DFT results

Compound; Space group; Method; Magnetization M [μB/atom]
Ni4CuAl; P-1; r2SCAN; 0.18
Sc2Fe2GeSiB; Cm; r2SCAN; 0.02
CsNaOs2O8; P-3m1; r2SCAN; 0.00
BaSi(PO4)2; C2/m; r2SCAN0; 0.00
Hf2Ni9Cu; P4/mmm; r2SCAN; 0.15
CaAlCrO4; Pnma; r2SCAN; 0.00
Cr4MnAl; P4/mmm; r2SCAN; 0.66
CrCo4Ni; P4/mmm; r2SCAN; 1.25
La2Pt2O7; Fd-3m; HSE06; 0.00
FeNb3S6; P6322; r2SCAN; 0.00
PtZn2Ga; F-43m; r2SCAN; 0.00
vanadium(II) oxide; P21212; r2SCAN+U; 0.00